We ran r2SCAN on Mn<sub>4</sub>FeGa in C2/m and found that its ω<sub>p</sub> is 3.30 eV, its v<sub>F</sub>,rms is 3.95 ×10⁵ m/s, its product of electrical resistivity ρ and carrier mean free path λ is 19.8 ×10⁻¹⁶ Ω m², its smallest intraband plasma frequency is 1.01 eV, its highest plasma frequency ω<sub>p</sub> in any direction is 4.00 eV and its ρλ product along the best axis is 13.8 ×10⁻¹⁶ Ω m².

When LaMgZn2 in P63/mmc is calculated with r2SCAN, the ω<sub>p</sub> is 3.35 eV, the v<sub>F</sub>,rms is 5.33 ×10⁵ m/s, the product of electrical resistivity ρ and carrier mean free path λ is 25.0 ×10⁻¹⁶ Ω m², the smallest intraband plasma frequency is 2.44 eV, the highest plasma frequency ω<sub>p</sub> in any direction is 4.67 eV and the ρλ product along the best axis is 13.7 ×10⁻¹⁶ Ω m².

We ran r2SCAN on LaRhZnIn<sub>3</sub> in Pmma and found that its ω<sub>p</sub> is 3.61 eV, its v<sub>F</sub>,rms is 5.73 ×10⁵ m/s, its product of electrical resistivity ρ and carrier mean free path λ is 22.6 ×10⁻¹⁶ Ω m², its smallest intraband plasma frequency is 3.21 eV, its highest plasma frequency ω<sub>p</sub> in any direction is 4.06 eV and its ρλ product along the best axis is 17.6 ×10⁻¹⁶ Ω m².

When Ag<sub>2</sub>Nb<sub>3</sub>TeSe<sub>6</sub> in Amm2 is calculated with r2SCAN, the ω<sub>p</sub> is 1.77 eV, the v<sub>F</sub>,rms is 2.77 ×10⁵ m/s, the product of electrical resistivity ρ and carrier mean free path λ is 44.8 ×10⁻¹⁶ Ω m², the smallest intraband plasma frequency is 1.21 eV, the highest plasma frequency ω<sub>p</sub> in any direction is 2.02 eV and the ρλ product along the best axis is 35.2 ×10⁻¹⁶ Ω m².

We ran r2SCAN on Co<sub>2</sub>Ir in C2/m and found that its ω<sub>p</sub> is 5.99 eV, its v<sub>F</sub>,rms is 4.54 ×10⁵ m/s, its product of electrical resistivity ρ and carrier mean free path λ is 7.14 ×10⁻¹⁶ Ω m², its smallest intraband plasma frequency is 5.53 eV, its highest plasma frequency ω<sub>p</sub> in any direction is 6.31 eV and its ρλ product along the best axis is 6.26 ×10⁻¹⁶ Ω m².

We ran r2SCAN on LaYGa<sub>2</sub>Al<sub>2</sub> in P-3m1 and found that its ω<sub>p</sub> is 4.00 eV, its v<sub>F</sub>,rms is 5.54 ×10⁵ m/s, its product of electrical resistivity ρ and carrier mean free path λ is 17.6 ×10⁻¹⁶ Ω m², its smallest intraband plasma frequency is 3.39 eV, its highest plasma frequency ω<sub>p</sub> in any direction is 4.27 eV and its ρλ product along the best axis is 15.9 ×10⁻¹⁶ Ω m².

We ran r2SCAN on ordered YNbGe<sub>0.5</sub>Si<sub>0.5</sub> in P4mm and found that its ω<sub>p</sub> is 3.43 eV, its v<sub>F</sub>,rms is 5.36 ×10⁵ m/s, its product of electrical resistivity ρ and carrier mean free path λ is 24.0 ×10⁻¹⁶ Ω m², its smallest intraband plasma frequency is 2.24 eV, its highest plasma frequency ω<sub>p</sub> in any direction is 3.89 eV and its ρλ product along the best axis is 19.4 ×10⁻¹⁶ Ω m².

When Mn<sub>4</sub>FeRh<sub>5</sub> in P4/mmm is calculated with r2SCAN, the ω<sub>p</sub> is 4.69 eV, the v<sub>F</sub>,rms is 4.35 ×10⁵ m/s, the product of electrical resistivity ρ and carrier mean free path λ is 12.0 ×10⁻¹⁶ Ω m², the smallest intraband plasma frequency is 4.35 eV, the highest plasma frequency ω<sub>p</sub> in any direction is 4.85 eV and the ρλ product along the best axis is 10.7 ×10⁻¹⁶ Ω m².

When HfMo<sub>7</sub> in Im-3m is calculated with r2SCAN, the ω<sub>p</sub> is 6.69 eV, the v<sub>F</sub>,rms is 7.77 ×10⁵ m/s and the product of electrical resistivity ρ and carrier mean free path λ is 9.15 ×10⁻¹⁶ Ω m².

We ran r2SCAN on ordered Zr<sub>3</sub>In<sub>0.5</sub>Al<sub>0.5</sub> in P4/mmm and found that its ω<sub>p</sub> is 3.34 eV, its v<sub>F</sub>,rms is 3.71 ×10⁵ m/s, its product of electrical resistivity ρ and carrier mean free path λ is 16.8 ×10⁻¹⁶ Ω m², its smallest intraband plasma frequency is 3.25 eV, its highest plasma frequency ω<sub>p</sub> in any direction is 3.39 eV and its ρλ product along the best axis is 16.4 ×10⁻¹⁶ Ω m².

When Zr4Ni2S in C2/m is calculated with r2SCAN, the ω<sub>p</sub> is 3.27 eV, the v<sub>F</sub>,rms is 3.50 ×10⁵ m/s, the product of electrical resistivity ρ and carrier mean free path λ is 17.0 ×10⁻¹⁶ Ω m², the smallest intraband plasma frequency is 2.38 eV, the highest plasma frequency ω<sub>p</sub> in any direction is 4.09 eV and the ρλ product along the best axis is 11.7 ×10⁻¹⁶ Ω m².

When Ca2RuIrSi2 in P-4m2 is calculated with r2SCAN, the ω<sub>p</sub> is 2.75 eV, the v<sub>F</sub>,rms is 3.56 ×10⁵ m/s, the product of electrical resistivity ρ and carrier mean free path λ is 24.2 ×10⁻¹⁶ Ω m², the smallest intraband plasma frequency is 2.01 eV, the highest plasma frequency ω<sub>p</sub> in any direction is 3.06 eV and the ρλ product along the best axis is 20.5 ×10⁻¹⁶ Ω m².

When Ba<sub>6</sub>PS<sub>2</sub>At<sub>3</sub> in C2/m is calculated with r2SCAN+rVV10, the ω<sub>p</sub> is 2.59 eV, the v<sub>F</sub>,rms is 4.77 ×10⁵ m/s, the product of electrical resistivity ρ and carrier mean free path λ is 36.5 ×10⁻¹⁶ Ω m², the smallest intraband plasma frequency is 1.93 eV, the highest plasma frequency ω<sub>p</sub> in any direction is 2.90 eV and the ρλ product along the best axis is 29.9 ×10⁻¹⁶ Ω m².

We ran r2SCAN on Ti<sub>2</sub>Pd<sub>3</sub>Cu<sub>3</sub> in R32 and found that its ω<sub>p</sub> is 3.56 eV, its v<sub>F</sub>,rms is 3.67 ×10⁵ m/s, its product of electrical resistivity ρ and carrier mean free path λ is 15.7 ×10⁻¹⁶ Ω m², its smallest intraband plasma frequency is 3.40 eV, its highest plasma frequency ω<sub>p</sub> in any direction is 3.64 eV and its ρλ product along the best axis is 15.3 ×10⁻¹⁶ Ω m².

We ran r2SCAN on Heusler Ni<sub>2</sub>FeAl and found that its ω<sub>p</sub> is 6.55 eV, its v<sub>F</sub>,rms is 4.32 ×10⁵ m/s, its product of electrical resistivity ρ and carrier mean free path λ is 6.91 ×10⁻¹⁶ Ω m² and its degree of spin polarization of the current is 67 %.

When Ti2TaZn3 in P4/mmm is calculated with r2SCAN, the ω<sub>p</sub> is 4.69 eV, the v<sub>F</sub>,rms is 5.30 ×10⁵ m/s, the product of electrical resistivity ρ and carrier mean free path λ is 12.5 ×10⁻¹⁶ Ω m², the smallest intraband plasma frequency is 3.13 eV, the highest plasma frequency ω<sub>p</sub> in any direction is 5.30 eV and the ρλ product along the best axis is 9.75 ×10⁻¹⁶ Ω m².

When Ba3Pd2As2 in Immm is calculated with r2SCAN+rVV10, the ω<sub>p</sub> is 1.89 eV, the v<sub>F</sub>,rms is 3.43 ×10⁵ m/s, the product of electrical resistivity ρ and carrier mean free path λ is 51.8 ×10⁻¹⁶ Ω m², the smallest intraband plasma frequency is 0.71 eV, the highest plasma frequency ω<sub>p</sub> in any direction is 3.09 eV and the ρλ product along the best axis is 20.0 ×10⁻¹⁶ Ω m².

We ran r2SCAN on MgIrSn<sub>3</sub> in C2/m and found that its ω<sub>p</sub> is 3.24 eV, its v<sub>F</sub>,rms is 5.41 ×10⁵ m/s, its product of electrical resistivity ρ and carrier mean free path λ is 27.3 ×10⁻¹⁶ Ω m², its smallest intraband plasma frequency is 2.91 eV, its highest plasma frequency ω<sub>p</sub> in any direction is 3.56 eV and its ρλ product along the best axis is 21.7 ×10⁻¹⁶ Ω m².

When SrNiAlSi<sub>2</sub> in I-4m2 is calculated with r2SCAN, the ω<sub>p</sub> is 4.12 eV, the v<sub>F</sub>,rms is 6.33 ×10⁵ m/s, the product of electrical resistivity ρ and carrier mean free path λ is 19.3 ×10⁻¹⁶ Ω m², the smallest intraband plasma frequency is 3.17 eV, the highest plasma frequency ω<sub>p</sub> in any direction is 4.52 eV and the ρλ product along the best axis is 16.6 ×10⁻¹⁶ Ω m².

We ran r2SCAN on ScMg2Ag in I4/mmm and found that its ω<sub>p</sub> is 4.04 eV, its v<sub>F</sub>,rms is 4.89 ×10⁵ m/s, its product of electrical resistivity ρ and carrier mean free path λ is 16.0 ×10⁻¹⁶ Ω m², its smallest intraband plasma frequency is 3.41 eV, its highest plasma frequency ω<sub>p</sub> in any direction is 4.32 eV and its ρλ product along the best axis is 13.7 ×10⁻¹⁶ Ω m².

When PtAgAu2 in Cmmm is calculated with r2SCAN, the ω<sub>p</sub> is 6.42 eV, the v<sub>F</sub>,rms is 9.38 ×10⁵ m/s, the product of electrical resistivity ρ and carrier mean free path λ is 11.5 ×10⁻¹⁶ Ω m², the smallest intraband plasma frequency is 5.93 eV, the highest plasma frequency ω<sub>p</sub> in any direction is 6.68 eV and the ρλ product along the best axis is 10.3 ×10⁻¹⁶ Ω m².

We ran r2SCAN on CoNiZn2 in P4/mmm and found that its ω<sub>p</sub> is 5.72 eV, its v<sub>F</sub>,rms is 7.13 ×10⁵ m/s, its product of electrical resistivity ρ and carrier mean free path λ is 12.0 ×10⁻¹⁶ Ω m², its smallest intraband plasma frequency is 5.25 eV, its highest plasma frequency ω<sub>p</sub> in any direction is 6.56 eV and its ρλ product along the best axis is 10.3 ×10⁻¹⁶ Ω m².

We ran r2SCAN on Y<sub>2</sub>Pd<sub>9</sub>Sn in P4/mmm and found that its ω<sub>p</sub> is 3.53 eV, its v<sub>F</sub>,rms is 4.96 ×10⁵ m/s, its product of electrical resistivity ρ and carrier mean free path λ is 21.0 ×10⁻¹⁶ Ω m², its smallest intraband plasma frequency is 3.09 eV, its highest plasma frequency ω<sub>p</sub> in any direction is 3.74 eV and its ρλ product along the best axis is 19.3 ×10⁻¹⁶ Ω m².

When Sc8P3Te4Se in R-3m is calculated with r2SCAN, the ω<sub>p</sub> is 2.93 eV, the v<sub>F</sub>,rms is 4.02 ×10⁵ m/s, the product of electrical resistivity ρ and carrier mean free path λ is 24.8 ×10⁻¹⁶ Ω m², the smallest intraband plasma frequency is 1.77 eV, the highest plasma frequency ω<sub>p</sub> in any direction is 3.37 eV and the ρλ product along the best axis is 19.1 ×10⁻¹⁶ Ω m².